1. Ti2NbGa3 (space group Cmmm): r2SCAN ħω_p 4.64 eV, vF,rms 5.05 ×10⁵ m/s, product of electrical resistivity ρ and carrier mean free path λ 12.1 ×10⁻¹⁶ Ω m², minimum unscreened plasma frequency 4.53 eV, highest plasma frequency ωp in any direction 4.72 eV, best-axis ρλ 11.2 ×10⁻¹⁶ Ω m²
2. Sr6Bi2NSe (space group P2_1/c): r²SCAN+rVV10 ħω_p 1.94 eV, vF,rms 3.16 ×10⁵ m/s, product of electrical resistivity ρ and carrier mean free path λ 43.9 ×10⁻¹⁶ Ω m², minimum unscreened plasma frequency 1.53 eV, highest plasma frequency ωp in any direction 2.32 eV, best-axis ρλ 33.3 ×10⁻¹⁶ Ω m²
3. In8GaBi6 (space group R-3): r²SCAN+rVV10 ħω_p 4.20 eV, vF,rms 8.05 ×10⁵ m/s, product of electrical resistivity ρ and carrier mean free path λ 23.9 ×10⁻¹⁶ Ω m², minimum unscreened plasma frequency 3.95 eV, highest plasma frequency ωp in any direction 4.32 eV, best-axis ρλ 21.9 ×10⁻¹⁶ Ω m²
4. CuAu6In (space group P4/mmm): r2SCAN ħω_p 7.72 eV, vF,rms 11.4 ×10⁵ m/s, product of electrical resistivity ρ and carrier mean free path λ 9.66 ×10⁻¹⁶ Ω m², minimum unscreened plasma frequency 7.67 eV, highest plasma frequency ωp in any direction 7.74 eV, best-axis ρλ 9.58 ×10⁻¹⁶ Ω m²
5. FeRhSn4 (space group I422): r2SCAN ħω_p 3.09 eV, vF,rms 3.73 ×10⁵ m/s, product of electrical resistivity ρ and carrier mean free path λ 20.5 ×10⁻¹⁶ Ω m², minimum unscreened plasma frequency 3.05 eV, highest plasma frequency ωp in any direction 3.18 eV, best-axis ρλ 19.3 ×10⁻¹⁶ Ω m²
6. Ca3Pd4Bi2As2 (space group P-3m1): r2SCAN ħω_p 3.20 eV, vF,rms 5.83 ×10⁵ m/s, product of electrical resistivity ρ and carrier mean free path λ 29.0 ×10⁻¹⁶ Ω m², minimum unscreened plasma frequency 0.97 eV, highest plasma frequency ωp in any direction 3.86 eV, best-axis ρλ 20.0 ×10⁻¹⁶ Ω m²
7. Pd6Cu2Zn (space group Fmmm): r2SCAN ħω_p 6.00 eV, vF,rms 5.74 ×10⁵ m/s, product of electrical resistivity ρ and carrier mean free path λ 9.12 ×10⁻¹⁶ Ω m², minimum unscreened plasma frequency 5.50 eV, highest plasma frequency ωp in any direction 6.32 eV, best-axis ρλ 8.01 ×10⁻¹⁶ Ω m²
8. Zr5Pb3Sb (space group P6_3/mcm): r2SCAN ħω_p 2.72 eV, vF,rms 3.93 ×10⁵ m/s, product of electrical resistivity ρ and carrier mean free path λ 27.7 ×10⁻¹⁶ Ω m², minimum unscreened plasma frequency 2.07 eV, highest plasma frequency ωp in any direction 3.71 eV, best-axis ρλ 15.9 ×10⁻¹⁶ Ω m²
9. Zr3ZnGa3 (space group C2/m): r2SCAN ħω_p 2.59 eV, vF,rms 3.30 ×10⁵ m/s, product of electrical resistivity ρ and carrier mean free path λ 26.1 ×10⁻¹⁶ Ω m², minimum unscreened plasma frequency 2.17 eV, highest plasma frequency ωp in any direction 3.11 eV, best-axis ρλ 18.0 ×10⁻¹⁶ Ω m²
10. ScRu2B3 (space group Cmcm): r2SCAN ħω_p 2.26 eV, vF,rms 2.83 ×10⁵ m/s, product of electrical resistivity ρ and carrier mean free path λ 31.1 ×10⁻¹⁶ Ω m², minimum unscreened plasma frequency 1.61 eV, highest plasma frequency ωp in any direction 3.03 eV, best-axis ρλ 18.0 ×10⁻¹⁶ Ω m²
11. Ba6IrO2 (space group C2/c): r²SCAN+rVV10 ħω_p 1.19 eV, vF,rms 2.26 ×10⁵ m/s, product of electrical resistivity ρ and carrier mean free path λ 83.9 ×10⁻¹⁶ Ω m², minimum unscreened plasma frequency 1.13 eV, highest plasma frequency ωp in any direction 1.24 eV, best-axis ρλ 77.6 ×10⁻¹⁶ Ω m²
12. Ca5Y3S8 (space group R-3m): r2SCAN ħω_p 4.07 eV, vF,rms 6.87 ×10⁵ m/s, product of electrical resistivity ρ and carrier mean free path λ 21.5 ×10⁻¹⁶ Ω m², minimum unscreened plasma frequency 3.69 eV, highest plasma frequency ωp in any direction 4.24 eV, best-axis ρλ 20.4 ×10⁻¹⁶ Ω m²
13. InTaSe2 (space group P-6m2): r2SCAN ħω_p 3.59 eV, vF,rms 5.56 ×10⁵ m/s, product of electrical resistivity ρ and carrier mean free path λ 23.0 ×10⁻¹⁶ Ω m², minimum unscreened plasma frequency 2.96 eV, highest plasma frequency ωp in any direction 3.87 eV, best-axis ρλ 19.7 ×10⁻¹⁶ Ω m²
14. Ni7GeSi2 (space group I4/mmm): r2SCAN ħω_p 4.43 eV, vF,rms 4.65 ×10⁵ m/s, product of electrical resistivity ρ and carrier mean free path λ 12.0 ×10⁻¹⁶ Ω m², minimum unscreened plasma frequency 4.26 eV, highest plasma frequency ωp in any direction 4.76 eV, best-axis ρλ 10.0 ×10⁻¹⁶ Ω m²
15. LaYGa2 (space group P4/mmm): r2SCAN ħω_p 3.91 eV, vF,rms 5.50 ×10⁵ m/s, product of electrical resistivity ρ and carrier mean free path λ 19.8 ×10⁻¹⁶ Ω m², minimum unscreened plasma frequency 3.02 eV, highest plasma frequency ωp in any direction 4.29 eV, best-axis ρλ 17.0 ×10⁻¹⁶ Ω m²
16. AsTe2 (space group Pnma): r²SCAN+rVV10 ħω_p 5.86 eV, vF,rms 11.4 ×10⁵ m/s, product of electrical resistivity ρ and carrier mean free path λ 16.7 ×10⁻¹⁶ Ω m², minimum unscreened plasma frequency 0.83 eV, highest plasma frequency ωp in any direction 7.28 eV, best-axis ρλ 11.1 ×10⁻¹⁶ Ω m²
17. CuZn2GeSe4 (space group I-42m): r2SCAN ħω_p 2.03 eV, vF,rms 2.75 ×10⁵ m/s, product of electrical resistivity ρ and carrier mean free path λ 36.3 ×10⁻¹⁶ Ω m², minimum unscreened plasma frequency 1.08 eV, highest plasma frequency ωp in any direction 2.36 eV, best-axis ρλ 27.3 ×10⁻¹⁶ Ω m²
18. Co2Ni3 (space group Fdd2): r2SCAN ħω_p 5.48 eV, vF,rms 3.45 ×10⁵ m/s, product of electrical resistivity ρ and carrier mean free path λ 9.32 ×10⁻¹⁶ Ω m², minimum unscreened plasma frequency 5.25 eV, highest plasma frequency ωp in any direction 5.75 eV, best-axis ρλ 8.00 ×10⁻¹⁶ Ω m²
19. IrCu5Zn6 (space group Cmmm): r2SCAN ħω_p 5.58 eV, vF,rms 7.03 ×10⁵ m/s, product of electrical resistivity ρ and carrier mean free path λ 11.9 ×10⁻¹⁶ Ω m², minimum unscreened plasma frequency 5.06 eV, highest plasma frequency ωp in any direction 6.12 eV, best-axis ρλ 10.0 ×10⁻¹⁶ Ω m²
20. La2NiIn (space group P4/mmm): r2SCAN ħω_p 4.45 eV, vF,rms 5.41 ×10⁵ m/s, product of electrical resistivity ρ and carrier mean free path λ 14.3 ×10⁻¹⁶ Ω m², minimum unscreened plasma frequency 4.25 eV, highest plasma frequency ωp in any direction 4.54 eV, best-axis ρλ 13.0 ×10⁻¹⁶ Ω m²
21. Ti6AuGa (space group Pm-3): r2SCAN ħω_p 2.18 eV, vF,rms 1.70 ×10⁵ m/s, product of electrical resistivity ρ and carrier mean free path λ 19.0 ×10⁻¹⁶ Ω m²
22. Rh4BiSb12 (space group Im-3): r2SCAN ħω_p 3.14 eV, vF,rms 5.70 ×10⁵ m/s, product of electrical resistivity ρ and carrier mean free path λ 29.9 ×10⁻¹⁶ Ω m²
23. Y4PdAl12 (space group Im-3m): r2SCAN ħω_p 3.01 eV, vF,rms 4.79 ×10⁵ m/s, product of electrical resistivity ρ and carrier mean free path λ 28.7 ×10⁻¹⁶ Ω m²
24. Ba4Ga2Al3 (space group C2/m): r2SCAN ħω_p 2.23 eV, vF,rms 2.87 ×10⁵ m/s, product of electrical resistivity ρ and carrier mean free path λ 30.7 ×10⁻¹⁶ Ω m², minimum unscreened plasma frequency 1.88 eV, highest plasma frequency ωp in any direction 2.57 eV, best-axis ρλ 23.7 ×10⁻¹⁶ Ω m²